ZnCo4O5 [I-4] was studied in r²SCAN, where its unit cell volume (20 atoms) equals 231.2 Å³.
fluorite-type LuH2 [Fm-3m] was studied in PBEsol, where its unit cell volume (12 atoms) equals 122.3 Å³.
Within PBEsol, rutile-type ZrO2 is found to have a unit cell volume (6 atoms) of 76.26 Å³.
V2Ru4ZnSi [P4/nmm] was studied in MACE-MPA-0 (machine-learned potential), where its unit cell volume equals 213.7 Å³ and its number of atoms in the cell equals 16.
Within HSE06, Zr4N [Pm-3m] is found to have a unit cell volume (5 atoms) of 93.92 Å³.
Within r²SCAN, Ba2GaSbO6 [Fm-3m] is found to have a unit cell volume of 524.2 Å³, a number of formula units Z of 4 and a volume per atom of 13.11 Å³.
SnAgAuInBi [P3m1] was studied in r²SCAN, where its unit cell volume (Z = 2) equals 286.3 Å³.
Within PBEsol, NbVTi2Si4 [Pmmm] is found to have a unit cell volume of 112.7 Å³, a number of formula units Z of 1 and a volume per atom of 14.09 Å³.